DFT results

crystal & space group & functional & in-plane averaged m$_h$* at the HSE06 level [m_0] \\
\hline
CdRe2O8 & P-3m1 & HSE06 & 3.24 \\